r2SCAN predicts that rh-In2O3 (+1.5% [1-100]/[0001] shear strain) has a low-frequency dielectric constant of 12.1. r2SCAN predicts that CsLi5S3 in P4/nmm has a calculated density of 2.56 g/cm3, a ΔE vs. competing phases of 17 meV/atom and an E_coh per atom of 3.39 eV/atom. LDA predicts that zinc-blende AlP in No. 216 (at a pressure of 1.5 GPa) has a calculated lowest direct bandgap of 3.385 eV. In experiments on AlP (F-43m) at ambient pressure, the smallest direct gap is 3.62 eV. anisotropic Eliashberg theory in PBEsol predicts that LiTiSi in No. 129 has a critical temperature within the anisotropic Migdal–Eliashberg formalism of 0.0 K.